First-principles data

Q: What does PBEsol give for CaMgSeS (Amm2) (remark: doubtful: the cell and its end members may not have kept one structure)?
A: The CaMgS2–CaMgSe2 mixing energy (Cmcm endmembers as reference) is 17.54 meV per atom.